Calculated properties

When Mg2Rh [I4/mcm] is calculated with PBEsol+DMFT, the Sommerfeld coefficient γ is 2.412 mJ/(mol K²).